First-principles data

HSE06 predicts that 6H-SiC (P63mc) has a calculated band-gap energy of 2.91 eV. Experimentally, SiC (P63mc) has a band gap of 2.9 eV (6H, 300 K, indirect). r2SCAN+U gives Sr6Mn2RuO12 (C2/m, #12) a nearest-neighbour bond length d(Mn–O) of 1.92 angstrom, a nearest-neighbour bond length d(Ru–O) of 1.93 angstrom and a nearest-neighbour bond length d(Sr–O) of 2.46 angstrom. r2SCAN+U+rVV10 gives BaMnBr5 (C2/c, #15) a net spin moment of 0.00 μB per atom. r2SCAN gives CaNiPdAl5 (Imm2) a Re(ε) at 633 nm of -1.7 and an ε″(633 nm) of 19. r2SCAN+rVV10 gives amorphous Sn10Te90 (remark: a learned potential made the glass) a density of 5.83 g/cc. r2SCAN+U and HSE06 predicts that V6O7F5 (P1, #1) has a static εr of 16.1. r2SCAN predicts that HfIn (C2/m, #12) has a plasma energy of 4.53 eV, a root mean square (RMS) electron velocity on the Fermi surface of 5.88 ×10⁵ m/s, a ρλ of 15.1 ×10⁻¹⁶ Ω m², a minimum plasma frequency of 3.49 eV, a largest intraband plasma frequency of 4.99 eV and a resistivity scaling figure of merit ρλ for the best axis of 13.0 ×10⁻¹⁶ Ω m². r2SCAN gives Nb13Pd3 (Amm2, #38) an E_form of -0.11 eV/atom. r2SCAN+rVV10 predicts that the HfTe2–monolayer MoSi2N4 interface has a work of separation without relaxation of 0.271 J/m^2, a sheet-to-surface distance of 3.53 angstrom, a contact work function of 4.85 eV and a vacuum level (VL) shift due to the added sheet of -0.135 eV. r2SCAN with HSE06 band edges gives Si on Al's site in Bi3Al5O12 (Ia-3d) (site 24d at 0.38 0 0.25) a number of unpaired electrons (q = +1) of 0.00, a number of unpaired electrons (q = 0) of 1 and a number of unpaired electrons (q = -1) of 0.00. r2SCAN+U predicts that Cs2HgNpBr6 (Pmmn, #59) has an unsigned on-site spin magnetic moment (Np, w/ SOC) of 2.84 μ_B. PET-OMat-S (machine-learned potential) predicts that MgZnC (P4222, #93) has a volume per atom of 12.6 Å3/atom. r2SCAN predicts that Nb2PdGa3 (P63/mmc, #194) has a Ga 4p orbital occupancy per atom of 2.3 and a Ga 4p-band center vs. EF (occupied states) of -4.03 eV. r2SCAN with HSE06 band edges predicts that interstitial Li in orthorhombic BaF2 (Pnma) (remark: further charges may be stable) has a number of unpaired electrons (q = +1) of 0.00 and a number of unpaired electrons (q = 0) of 1. r2SCAN+U gives BiFe2InO6 (R3, #146) a basal-plane hole effective mass of 2.7 m_0 and a mh* along c of 1.5 m_0. r2SCAN+U predicts that CrNbMoO6 (C2/c, #15) has a magnetic polarization J of 0.59 T. r2SCAN predicts that a dilute Sb solute in Nb3Si (I-4, #82) (remark: it replaces Si) has a dissolution energy at saturation of 0.81 eV and a volume change ΔV of 9.2 Å³ per solute atom. PBEsol predicts that CaHN (Pnma, #62) has an E_form of -0.88 eV/atom. r2SCAN predicts that MnCoAs2 (Pmc21) has a mean atoms-in-molecules (AIM) charge on Mn of 0.77 e, a mean atoms-in-molecules (AIM) charge on Co of 0.24 e and a mean atoms-in-molecules (AIM) charge on As of -0.51 e. r2SCAN predicts that Mn2IrCo2PdGa2 (P4mm) has a density of states N(E) averaged over approximately EF ± 0.4 eV of 0.373 states/eV per atom, a spin polarisation in the vicinity of the Fermi level of 7.47 %, a maximum site-projected spin moment of 3.720 μ_B and an energy per atom referenced to the P-4m2 atomic arrangement of 47.31 meV per atom. r2SCAN+rVV10 with HSE06 band edges gives TiN(100)/CdZnTe2(001) [zincblende (100)], fit 3 (remark: this method failed a lab check: a barrier's change between two metals on one substrate) an n-type barrier height of 0.380 eV and a p-type barrier height of 1.15 eV. r2SCAN+rVV10 gives Sc3C2 (R-3m, #166) a volume per atom of 16.7 Å3/atom. r2SCAN with spin–orbit coupling gives holes in TbCl2F (C2/c) a Seebeck coefficient at 600 K and a carrier concentration of 1e+18 cm⁻³ of 781 μV K⁻¹, a Seebeck coefficient at 600 K and a carrier concentration of 1e+19 cm⁻³ of 582 μV K⁻¹, a Seebeck coefficient at 600 K and a carrier concentration of 1e+20 cm⁻³ of 385 μV K⁻¹ and a Seebeck coefficient at 600 K and a carrier concentration of 1e+21 cm⁻³ of 191 μV K⁻¹. r2SCAN gives TaMnCo4 (F-43m, #216) a Co–Co nearest-neighbor distance of 2.35 angstrom, a nearest-neighbour bond length d(Mn–Co) of 2.76 angstrom and a nearest-neighbour bond length d(Ta–Co) of 2.76 angstrom.